ordered InTe0.5Se0.5 (space group R3m)
functional: r2SCAN
density: 5.31 g/cm³
E_hull (compound itself excluded from the hull): 20 meV/atom
atomization energy per atom: 2.96 eV atom⁻¹

CsSr2I5 (space group P2_1/c)
functional: HSE06
V/N: 43 Å³ per atom

Ba3Sr2Al5Sn (space group P-6m2)
functional: r2SCAN
E_form: -0.4 eV atom⁻¹

Y6As2PS3 (space group C2/m)
functional: r2SCAN
volume-specific absorption cross-section σ_abs/V of a small sphere in H₂O (400–700 nm): 8.6 μm²/μm³
volume-specific absorption cross-section σ_abs/V of a small sphere in H₂O (700–1350 nm): 31 μm²/μm³

Rb2PaNpO6 (space group P4/mmm)
functional: r2SCAN
average Bader volume of Rb: 22.3 Å3
average Bader volume of Pa: 15.6 Å3
average Bader volume of Np: 15.1 Å3
average Bader volume of O: 14.8 Å3

PtNi3Al4 (space group Im-3m)
functional: RPA@PBEsol
remark: doubtful: it includes the strain energy of another functional's geometry
E_form: -0.7 eV atom⁻¹

Y3Ni2PdIn3 (space group P-62m)
functional: r2SCAN
orbital-resolved DOS at EF for Y 4d (eV⁻¹ per Y atom): 0.99
orbital-resolved DOS at EF for Ni 3d (eV⁻¹ per Ni atom): 0.50
orbital-resolved DOS at EF for Pd 4d (eV⁻¹ per Pd atom): 0.19
orbital-resolved DOS at EF for In 5s (eV⁻¹ per In atom): 0.025
orbital-resolved DOS at EF for In 5p (eV⁻¹ per In atom): 0.77

Li2PdIn (space group F-43m)
functional: r2SCAN
volume-specific absorption cross-section σ_abs/V of a small sphere in H₂O (400–700 nm): 45 μm²/μm³
volume-specific absorption cross-section σ_abs/V of a small sphere in H₂O (700–1350 nm): 1.4 μm²/μm³

KTlSnF6 (space group P-31c)
functional: r2SCAN
calculated band gap: 4.8 eV

monoclinic Ba2BiSbO6, Zn incorporated on the Bi sublattice, 1 in every 4 substituted
functional: GAM
calculated largest energy gap near the Fermi level: 2.069 eV
calculated energy gap between occupied and unoccupied states: 0.000 eV

Ca(BC4N4)2·3H2O (space group P-1)
functional: r2SCAN+rVV10
C45: 0.0 GPa
C46: -0.2 GPa
C56: 0.4 GPa

SrB2S4 (space group P4/nbm)
functional: r2SCAN
calculated band gap: 2.8 eV